With DFT-r2SCAN, we obtain for CrMoV₆ (Cmmm, #65) a V 3d PDOS per atom integrated over occupied states of 4.0, a mean energy of the filled vanadium 3d states measured from the Fermi level of -1.43 eV, a Mo 4d PDOS per atom integrated over occupied states of 5.5, a mean energy of the filled molybdenum 4d states measured from the Fermi level of -2.20 eV, a Cr 3d PDOS per atom integrated over occupied states of 5.2 and a mean energy of the filled chromium 3d states measured from the Fermi level of -1.74 eV.